Compound  Symmetry  Method  Remark  Result
MnTi$_2$O$_5$  Cmcm  DFT (r2SCAN)  -  magnetic moment 0.00 μB per formula unit
D022 VAl$_3$  -  B3LYP  -  net magnetic moment 0.00 μB per formula unit
Cs$_2$SnBr$_6$  Fm$\bar{3}$m  DFT-PBE  -  magnetic moment per formula unit 0.00 μB
RbGaO$_2$  Cmce  DFT (r2SCAN)  -  net magnetic moment 0.00 μB/formula unit
LaMn$_2$AlGaGe  P4mm  DFT-PBEsol  another spin order may be lower  magnetic moment per formula unit 1.46 μB
LuSe$_3$  Cmcm  DFT-PBE  -  magnetic moment 0.00 μB/formula unit
YGeTe$_3$  P2$_1$/m  r2SCAN+rVV10  -  total magnetic moment 0.00 μB/formula unit
FeNiSi  Pnma  DFT-PBE  -  magnetic moment per formula unit 1.7 μB
MnP2O5F2  C2  r2SCAN+U  -  magnetic moment 0.00 μB per formula unit
Rh$_2$Ir$_2$Pt$_4$P$_3$  I4$_1$md  DFT (r2SCAN)  -  magnetic moment 0.00 μB/formula unit
ZrCl3  P-1  r2SCAN+D4  -  net magnetic moment per formula unit 0.00 μB
RhGe  P63/mmc  DFT (r2SCAN)  -  magnetic moment per formula unit 0.00 μB
Mn$_2$RuO$_4$  Cmce  DFT (r2SCAN)  -  magnetic moment per formula unit 0.00 μB
Cs$_4$CuO$_4$  C2/m  DFT-PBE  -  net magnetic moment 1.00 μB per formula unit
TiBeGe  P63/mmc  DFT (r2SCAN)  -  net moment per formula unit 0.00 μB
Cs$_2$LiCrI$_6$  P$\bar{3}$m1  r2SCAN+rVV10  -  magnetic moment 0.00 μB/formula unit
Li$_2$BiSeBr$_3$  R3m  optB86b-vdW  -  total spin moment 0.00 μB per formula unit
RbW$_3$O$_7$F$_5$  C2/m  r2SCAN+rVV10  -  net moment per formula unit 0.00 μB
KSc$_2$Ti$_2$B$_6$O$_2$  P$\bar{3}$m1  DFT (r2SCAN)  -  total spin moment 0.00 μB per formula unit
BaCo(AsO$_4$)$_2$  R$\bar{3}$  r2SCAN+U  -  magnetic moment 0.00 μB per formula unit
ErSBr  Pmmn  r2SCAN-L  another spin order may be lower  total spin moment per formula unit 3.0 μB
Li$_2$SrTiO$_4$  P3$_1$21  hybrid DFT (HSE06)  -  magnetic moment 0.00 μB per formula unit
HfVN2  P-3m1  AM05  another spin order may be lower  total spin moment 0.97 μB per formula unit
Ba$_2$P$_2$TeO$_9$  P$\bar{1}$  DFT (r2SCAN)  -  net moment 0.00 μB/formula unit